melt-quenched amorphous Sc–O (40 at.% Sc and 60 at.% O), Ga(Sc) | HSE (remark: this method failed its lab check; a learned potential made the glass) | site-to-site standard deviation of the ε(+1/0) transition level relative to the valence band maximum 0.13 eV | site-to-site standard deviation of the ε(0/-1) transition level relative to the valence band maximum 0.20 eV | site-to-site standard deviation of the ε(-1/-2) transition level relative to the valence band maximum 0.55 eV | site-to-site standard deviation of the ε(0/-2) transition level relative to the valence band maximum 0.35 eV
melt-quenched amorphous La–O (40 at.% La and 60 at.% O), Au(La) | HSE (remark: this method failed its lab check; a learned potential made the glass) | site-to-site standard deviation of the ε(+1/0) transition level relative to the valence band maximum 0.16 eV | site-to-site standard deviation of the ε(0/-1) transition level relative to the valence band maximum 0.37 eV | site-to-site standard deviation of the ε(-1/-2) transition level relative to the valence band maximum 0.37 eV | site-to-site standard deviation of the ε(0/-2) transition level relative to the valence band maximum 0.36 eV
melt-quenched amorphous Ga–O (40 at.% Ga and 60 at.% O), Zr(Ga) | HSE (remark: this method failed its lab check; a learned potential made the glass; only 2 of 6 sites gave a value) | site-to-site standard deviation of the ε(+1/-1) transition level relative to the valence band maximum 0.13 eV
amorphous SnO2, Ti on Sn's site | HSE (remark: this method failed its lab check; a learned potential made the glass; only 2 of 6 sites gave a value) | site-to-site standard deviation of the ε(0/-1) transition level relative to the valence band maximum 0.04 eV
melt-quenched amorphous Hf–Si–O (16.7 at.% Hf, 16.7 at.% Si and 66.7 at.% O), Y(Hf) | HSE (remark: this method failed its lab check; a learned potential made the glass; the carrier often lies away from the defect) | site-to-site standard deviation of the ε(0/-1) transition level relative to the valence band maximum 0.27 eV
melt-quenched amorphous Zr–O (33.3 at.% Zr and 66.7 at.% O), Eu(Zr) | HSE (remark: this method failed its lab check; a learned potential made the glass) | site-to-site standard deviation of the ε(0/-1) transition level relative to the valence band maximum 0.11 eV | site-to-site standard deviation of the ε(-1/-2) transition level relative to the valence band maximum 0.41 eV